Computed values

r2SCAN+U gives FeLi7O5F in No. 1 a minimum iron–oxygen bond distance d_min of 1.75 Å, a minimum lithium–oxygen bond distance d_min of 1.84 Å and a minimum lithium–fluorine bond distance d_min of 1.94 Å.